Computed values

At the MGGAC level, Al4PAs3 (Amm2) shows a hole effective mass (harmonic mean over directions) of 0.349 m0.
According to r2SCAN, GaZnCa6 (I4/mmm) has a K_0 of 25 GPa.